Simulation summary

We ran MS-B86bl on the (100) surface of GaInPd₂Ca (P4/nmm) (8.7 Å thin film) and found that its vacuum work function is 3.71 eV.

We ran r2SCAN on the (0001) surface of Mg₂Ba (P6₃/mmc) (terminated by a half layer of Mg, with Ba beneath) and found that its vacuum work function is 2.22 eV.

We ran r2SCAN on the (001) surface of PtHfSr (P4/nmm) (Sr-terminated, with Pt beneath) and found that its vacuum work function is 2.12 eV.

When the (021) surface of Sn₂Th (Cmcm) is calculated with r2SCAN+rVV10, the vacuum work function is 4.37 eV.

When the (011) surface of Zr2As2TeSe (Imm2) (ending in Te over As) is calculated with r2SCAN, the vacuum work function is 5.11 eV.

We ran r2SCAN on the (100) surface of Ga₄PdNi₃Y₂ (P4̄m2) (YNiPdGa₂-terminated, with YNi₂Ga₂ beneath) and found that its vacuum work function is 4.03 eV.

When the (110) surface of Heusler GaCu₂Sc (8.6 Å thin film) is calculated with WC, the vacuum work function is 3.55 eV.

We ran r2SCAN on the (104) surface of PtCoFe₂ (P4/mmm) and found that its vacuum work function is 4.81 eV.

When the (101) surface of HoTi2Ga4 (I4/mmm) is calculated with r2SCAN, the vacuum work function is 4.48 eV.

We ran r2SCAN on the (131) surface of TaNiB (Cmcm) (no spin) and found that its vacuum work function is 4.08 eV.

When the (221) surface of L21 AlNi₂Sc (spin-unpolarized) is calculated with r2SCAN, the vacuum work function is 3.60 eV.

When the (100) surface of Sn₄Pd₂Sr (Cmcm) is calculated with r2SCAN+rVV10, the vacuum work function is 2.38 eV.

We ran r2SCAN on the (0001) surface of Ga₂Mo₂C (P6₃/mmc) (Ga-terminated, with Mo beneath) and found that its vacuum work function is 4.58 eV.

We ran r2SCAN on the (110) surface of Al₂Pd (Fm3̄m) (terminated by a half layer of Al2Pd, with Al2Pd beneath) and found that its vacuum work function is 4.37 eV.

When the (101) surface of WMo5Al2 (P-4m2) (ending in 2 Mo over 2 Mo and WMo) is calculated with r2SCAN, the vacuum work function is 3.82 eV.

We ran r2SCAN on the (101̄1) surface of Pt₅Nd (P6/mmm) (terminated by a half layer of Pt, with NdPt₂ beneath) and found that its vacuum work function is 4.39 eV.